Simulation summary

Crystal & Space group & Functional & Drude plasma frequency [eV] & RMS Fermi velocity [×10⁵ m/s] & ρ0 × λ [×10⁻¹⁶ Ω m²] & Minimum plasma frequency [eV] & Drude plasma energy (maximum over directions) [eV] & Resistivity–mean free path product along the best axis [×10⁻¹⁶ Ω m²] \\
\hline
InSr2Ge2 & P4/mbm, tetragonal & DFT (r2SCAN) & 3.27 & 5.21 & 26.1 & 2.73 & 3.51 & 25.2 \\
Zr5Sc3 & Pmm2, orthorhombic & DFT (r2SCAN) & 2.14 & 2.36 & 28.4 & 1.55 & 2.80 & 17.0 \\
ZnGa2Al & P4/mmm & DFT (r2SCAN) & 11.84 & 16.1 & 5.87 & 11.35 & 12.08 & 5.68 \\
In3Ag3Ca & Pmmn, orthorhombic & DFT (r2SCAN) & 4.73 & 8.36 & 19.4 & 4.13 & 5.55 & 14.0 \\